Computed values

Compound, Space group, Theory, "Average linear thermal expansion coefficient at 300 K (HSE06, full QHA) [ppm/K]"
Cu₂Ag₆Zn₃Si₂, "I4̄3m, No. 217", fully quasi-harmonic phonons in HSE06 (with r²SCAN's k-mesh correction), 25.9